compound	symmetry	theory	result
AlB2	P6/mmm	PBE	cell volume (3 atoms) 25.66 Å³
Rh2Cu5NiPd4	I4mm	PET-OMat-S (machine-learned potential)	cell volume (Z = 2) 321.1 Å³
Ag2MgGeO4	P2/m	r2SCAN	cell volume V (Z = 1) 95.52 Å³
Ba2ZnWO6	Fm-3m	PBE+U	unit cell volume 552.0 Å³; number of formula units Z 4; volume per atom 13.80 Å³